Calculated properties

TiGeO4 [Cmmm], Nb_{Ti} / r2SCAN with HSE06 band edges (remark: further charges may be stable) / full width at half maximum of the emission band at 300 K for hole capture at charge 0 0.58 eV
La2YRhO6 [P2_1/c], N_{O}, 4e Wyckoff site, (x, y, z) = (0.37, 0.21, 0.06) / r2SCAN with HSE06 band edges / PL FWHM (300 K, electron capture, initial charge 0) 0.56 eV
K2Na4Be2O5 [P42/mnm], O vacancy, site 2a at 0 0 0 / r2SCAN with HSE06 band edges (remark: further charges may be stable) / PL FWHM (300 K, electron capture, initial charge +2) 0.65 eV
Ba4Ti3O10 [Fmm2], N_{O}, 8d site (0.24, 0, 0.27) / r2SCAN with HSE06 band edges / PL FWHM (300 K, electron capture, initial charge 0) 0.67 eV
Y2MoO3(SeO3)3 [P-1], N on O's site, site 2i at 0.08 0.6 0.38 / r2SCAN with HSE06 band edges / PL FWHM (300 K, electron capture, initial charge 0) 0.62 eV
Zn2OS [I-42d], Li_{Zn} / r2SCAN with HSE06 band edges (remark: further charges may be stable) / PL FWHM (300 K, electron capture, initial charge 0) 0.47 eV
zinc-blende ZnS [F-43m], interstitial S / HSE06 / PL FWHM (300 K, electron capture, initial charge +1) 0.41 eV
Rb2WO4 [C2/m], F on O's site, site 4i at 0.41 0 0.65 / r2SCAN with HSE06 band edges / full width at half maximum of the emission band at 300 K for hole capture at charge 0 0.77 eV
RbSmO2 [R-3m], Vac_{Rb} / r2SCAN with HSE06 band edges (remark: further charges may be stable) / PL FWHM (300 K, electron capture, initial charge 0) 0.57 eV
BaSnF6 [R-3], Sb_{Sn} / r2SCAN with HSE06 band edges / full width at half maximum of the emission band at 300 K for hole capture at charge -1 0.82 eV
scheelite-type RbIO4, Cl_{O} / r2SCAN with HSE06 band edges / full width at half maximum of the emission band at 300 K for hole capture at charge 0 0.72 eV
Mg3V2O8 [R-3m], Ni_{Mg} / r2SCAN with HSE06 band edges / PL FWHM (300 K, electron capture, initial charge +1) 0.67 eV
BeGeN2 [Pna2_1], N_{Ge} / r2SCAN with HSE06 band edges / full width at half maximum of the emission band at 300 K for hole capture at charge -1 0.51 eV
In3AlP4 [P-43m], P_{In} / r2SCAN with HSE06 band edges / full width at half maximum of the emission band at 300 K for hole capture at charge +1 0.30 eV
CsPrS2 [R-3m], Vac_{S} / r2SCAN+rVV10 with HSE06 band edges (remark: further charges may be stable) / full width at half maximum of the emission band at 300 K for hole capture at charge +1 0.45 eV
Sn3GeO8 [Immm], Al_{Ge} / r2SCAN with HSE06 band edges (remark: further charges may be stable) / PL FWHM (300 K, electron capture, initial charge 0) 0.64 eV
CdZn3Se4 [P-4m2], Zn_{i} / r2SCAN+rVV10 with HSE06 band edges (remark: further charges may be stable) / full width at half maximum of the emission band at 300 K for hole capture at charge 0 0.37 eV
KNaLaNbO5 [P4/nmm], Vac_{K} / r2SCAN with HSE06 band edges (remark: further charges may be stable) / PL FWHM (300 K, electron capture, initial charge 0) 0.78 eV
Sn(IO3)4 [P-1], Ga on Sn's site / r2SCAN+rVV10 with HSE06 band edges / PL FWHM (300 K, electron capture, initial charge 0) 0.69 eV
paracelsian-type SrGa2Si2O8, Al_{Si}, 4e Wyckoff site, (x, y, z) = (0.06, 0.08, 0.74) / r2SCAN with HSE06 band edges (remark: further charges may be stable) / PL FWHM (300 K, electron capture, initial charge 0) 0.75 eV
carlfriesite (CaTe3O8), C_{O}, Wyckoff site 8f, x = 0.1, y = 0.24, z = 0.12 / r2SCAN with HSE06 band edges / full width at half maximum of the emission band at 300 K for hole capture at charge -2 0.55 eV
3R-MoSeS, Cr_{Mo} / r2SCAN+rVV10 with HSE06 band edges / full width at half maximum of the emission band at 300 K for hole capture at charge -1 0.28 eV
Ba2TiSnO6 [Fm-3m], K on Ba's site / r2SCAN with HSE06 band edges (remark: further charges may be stable) / PL FWHM (300 K, electron capture, initial charge 0) 0.55 eV
CdBeS2 [I-42d], Vac_{Cd} / r2SCAN with HSE06 band edges (remark: further charges may be stable) / PL FWHM (300 K, electron capture, initial charge -1) 0.42 eV